First-principles data

formula; space group; theory; unscreened plasma frequency [eV]; rms Fermi velocity √⟨v_F²⟩ [×10⁶ m/s]; N(EF) for both spins [per eV per atom]; Eliashberg coupling constant λ; transport EPC parameter; phonon energy at which the cumulative transport electron-phonon coupling reaches half its total [meV]
Sc4Sb3Se; Cmmm, no. 65; r2SCAN meta-GGA; 3.5; 0.62; 0.29; 0.19; 0.24; 22